Calculated properties

At the r²SCAN+U+rVV10 level, rhombohedral Cl12 Cu4 Rb1 Sr3 (R32) shows an unscreened plasma frequency of 0.26 eV, a root-mean-square Fermi velocity of 0.30 ×10⁵ m/s, a ρ_0 × λ of 250 ×10⁻¹⁶ Ω m², a minimum plasma energy ħω_p of 0.16 eV, a largest intraband plasma frequency of 0.29 eV and an electrical resistivity times electron mean free path (ρ·λ) for transport along the best axis of 200 ×10⁻¹⁶ Ω m².
According to DFT (r2SCAN), orthorhombic Al5 Cu1 V6 (Immm) has an unscreened plasma frequency of 2.87 eV, a root-mean-square Fermi velocity of 4.12 ×10⁵ m/s, a ρ_0 × λ of 26.1 ×10⁻¹⁶ Ω m², a minimum plasma energy ħω_p of 2.46 eV, a largest intraband plasma frequency of 3.46 eV and an electrical resistivity times electron mean free path (ρ·λ) for transport along the best axis of 19.0 ×10⁻¹⁶ Ω m².